Crystal & Symmetry & Functional & Result \\
\hline
GaSb2O4Br & P4/mmm & r2SCAN+D4 & median energy of optical transitions 6.055 eV \\
CuS$_4$Sn$_2$Tl & Cmcm & r2SCAN & imaginary part of the interband dielectric function at 0.5 eV 28; imaginary part of the interband dielectric function at 0.75 eV 32; imaginary part of the interband dielectric function at 1 eV 23; imaginary part of the interband dielectric function at 1.25 eV 14; imaginary part of the interband dielectric function at 1.5 eV 8.8; imaginary part of the interband dielectric function at 2 eV 4.4 \\
Ag$_8$AlGa$_2$ & C2/m & r2SCAN & principal EFG component V$_{zz}$ at the Ga site -2.15 ×10²¹ V/m²; Ga quadrupolar asymmetry parameter η$_Q$ 0.43; Ga NQCC (absolute value) 8.90 MHz; highest-frequency Ga NQR line 4.59 MHz; principal EFG component V$_{zz}$ at the Al site -0.21 ×10²¹ V/m²; Al quadrupolar asymmetry parameter η$_Q$ 0.78 \\
Ga$_2$Hf$_6$Si & P4/mmm & MACE-MPA-0 (machine-learned potential) & atomic volume 21.3 Å^3/atom \\